Computed values

Q: What does r2SCAN give for Ce2OS2 in Pnma, orthorhombic?
A: The mean electron effective mass is 1.30 electron masses.

Q: What does r²SCAN + spin-orbit coupling give for AlF5Mg in C2/c, monoclinic?
A: The valence spin splitting is 0.00 meV, the valence spin splitting coefficient α is 0.00 eV Å, the conduction spin splitting is 0.00 meV and the conduction spin splitting coefficient α is 0.00 eV Å.